AsTeSe3 (space group P21/m) | r2SCAN+rVV10 | shear modulus 14 GPa | Young's modulus 37 GPa
monoclinic Ag<sub>2</sub>CuF<sub>8</sub> (space group P2<sub>1</sub>/c) | r²SCAN | shear modulus 15 GPa | Young's modulus 39 GPa
Y2Cu4AuGa3 (space group P-4m2) | r²SCAN | shear modulus 27.5 GPa | Young's modulus 76.0 GPa | Poisson ratio 0.38 | density 8.11 g/cm³ | hydrostatic bulk modulus 107 GPa | universal anisotropy index 0.70
orthorhombic Bi<sub>2</sub>InSr<sub>2</sub> (space group Cmc2<sub>1</sub>) | r2SCAN+rVV10 | shear modulus 15.6 GPa | Young's modulus 39.7 GPa | Poisson ratio 0.27 | density 6.63 g/cm³ | hydrostatic bulk modulus 26.5 GPa | universal anisotropy index 0.57
tetragonal ordered Mg<sub>0.5</sub>Zn<sub>0.5</sub>Rh<sub>2</sub>Al (space group P4/mmm) | r²SCAN | shear modulus 103 GPa | Young's modulus 262 GPa | Poisson ratio 0.27 | density 8.55 g/cm³ | hydrostatic bulk modulus 189 GPa | universal anisotropy index 0.02
tetragonal BaCo<sub>4</sub>Ge<sub>6</sub> (space group I-42m) | r²SCAN | shear modulus 53.3 GPa | Young's modulus 139 GPa | Poisson ratio 0.31 | density 7.60 g/cm³ | hydrostatic bulk modulus 119 GPa | universal anisotropy index 4.3
tetragonal Al<sub>4</sub>Fe<sub>8</sub>Y (space group I4/mmm) | r²SCAN | shear modulus 64.5 GPa | Young's modulus 164 GPa | Poisson ratio 0.27 | density 5.87 g/cm³ | hydrostatic bulk modulus 120 GPa | universal anisotropy index 1.2
Nb2Sn (space group I4/mmm) | r²SCAN | shear modulus 84.6 GPa | Young's modulus 216 GPa | Poisson ratio 0.28 | density 8.81 g/cm³ | hydrostatic bulk modulus 162 GPa | universal anisotropy index 0.17
Ni2RuZnN (space group P4/mmm) | r²SCAN | shear modulus 95.7 GPa | Young's modulus 252 GPa | Poisson ratio 0.32 | density 8.89 g/cm³ | hydrostatic bulk modulus 230 GPa | universal anisotropy index 0.32
trigonal MgRh<sub>2</sub>Si<sub>2</sub>Y (space group P-3m1) | r²SCAN | shear modulus 66.6 GPa | Young's modulus 169 GPa | Poisson ratio 0.27 | density 6.18 g/cm³ | hydrostatic bulk modulus 121 GPa | universal anisotropy index 0.66
cubic AgF<sub>6</sub>P (space group Fm-3m) | r²SCAN | shear modulus 5 GPa | Young's modulus 14 GPa
LaMnSe3 (space group Pnma) | r²SCAN | shear modulus 29.3 GPa | Young's modulus 77.1 GPa | Poisson ratio 0.32 | density 6.16 g/cm³ | hydrostatic bulk modulus 70.1 GPa | universal anisotropy index 0.08